Calculated properties

formula	functional	energy above the binaries [meV per atom]
2H-GaP (thickness 10 µm, doping 6e15 cm⁻³)	DFT (PBEsol)	5.8
GaInSb2 at a strain of −1.1%	DFT (PBEsol)	15.6